First-principles data

Fe₄RhAlSi₄ (space group #99) by r2SCAN meta-GGA -> magnetic moment 0.00 μB/formula unit
HfTe (space group #187) by r2SCAN meta-GGA -> magnetic moment 0.00 μB/formula unit
NiRu₂Al₃ (space group #164) by r2SCAN meta-GGA -> magnetic moment 0.00 μB/formula unit
Cs₂AgP (space group #63) by DFT (PBE) -> magnetic moment 0.00 μB/formula unit
YNbCo2Sb2 (space group P-4m2) by r2SCAN meta-GGA -> magnetic moment 0.00 μB/formula unit
AgAuInGaO₄ (space group #10) by HSE06 hybrid DFT -> magnetic moment 0.00 μB/formula unit
Mn₂CoAl (space group #216) by PBEsol+SOC (remark: doubtful: the result may owe much to the strain of another method's geometry) -> magnetic moment 7.09 μB/formula unit
Ni₅Pd₅Pt₂ (space group #12) by r2SCAN meta-GGA -> magnetic moment 6.88 μB/formula unit
Cr₂UTcO₈ (space group #65) by r²SCAN+U -> magnetic moment 0.00 μB/formula unit
Li₄FeSb₂ (space group #28) by r2SCAN meta-GGA -> magnetic moment 0.00 μB/formula unit
gamma-LiIO₃ by DFT (PBE) -> magnetic moment 0.00 μB/formula unit
In₂SiS₄ (space group #3) by r²SCAN+rVV10 -> magnetic moment 0.00 μB/formula unit
L12 Ni3Mn (space group Pm-3m) by r2SCAN meta-GGA -> magnetic moment 5.58 μB/formula unit
Pb₂CdCl₂F₄ (space group #139) by r²SCAN+rVV10 -> magnetic moment 0.00 μB/formula unit
Nb₂C (space group #62) by r2SCAN meta-GGA -> magnetic moment 0.00 μB/formula unit
Rb4Cr2I7Br2 (space group Pm) by r²SCAN+U (remark: the magnetic order is undecided) -> magnetic moment 0.00 μB/formula unit
CuI (space group #12) by r²SCAN+rVV10 -> magnetic moment 0.00 μB/formula unit
Li₃AgF₅ (space group #167) by r2SCAN meta-GGA -> magnetic moment 0.00 μB/formula unit
CuGaSnS4 (space group I-4) by r2SCAN meta-GGA -> magnetic moment 0.00 μB/formula unit
half-Heusler DyPtBi by AM05+U (remark: other calculations of this phase find no net moment) -> magnetic moment 4.92 μB/formula unit
LaCu₂InO₅ (space group #140) by r2SCAN meta-GGA -> magnetic moment 0.00 μB/formula unit
Pb₂(BO₃)F (space group #8) by HSE06 hybrid DFT -> magnetic moment 0.00 μB/formula unit
CsZnIn₂As₃ (space group #131) by r²SCAN+rVV10 -> magnetic moment 0.00 μB/formula unit
Sc2MnCuGa4 (space group Amm2) by WC (remark: other calculations of this phase find no net moment) -> magnetic moment 2.32 μB/formula unit